Task: estimate the r2SCAN+rVV10 result for Ba4TeSe3 in Pmmm (at a temperature of 600 K).
Answer: cubic anharmonic force as a percentage of the harmonic force at classical thermal displacements 28, 100 × τ_4ph⁻¹/τ_total⁻¹ for heat-carrying modes 21 and percentage of κ_lat carried by phonon coherences 8

Task: estimate the DFT (PBEsol) result for Pd6Ge2Sb in P-62m (remark: without LO-TO splitting).
Answer: maximum zone-center phonon frequency (no LO-TO splitting) 226 1/cm